Calculated properties

At the PBE+U level, Sr3NbV2O9 (P1) shows a conventional cell volume (30 atoms) of 391.8 Å³.
According to r2SCAN+U, Fe₂Si₂O₇ (C2/m) has a conventional cell volume of 235.6 Å³, a number of formula units Z of 2 and a volume per atom of 10.71 Å³.